| crystal | space group | system | functional | mean-field TC from linear-response exchange parameters [K] |
|---|---|---|---|---|
| rhombohedral iron oxide (Fe5O8) | R-3m, No. 166 | transition: Curie | r2SCAN linear response, mean field | 1477 |
| cubic intermetallic MnAuSn | F-43m, No. 216 | transition: Curie | PBE linear response, mean field | 897 |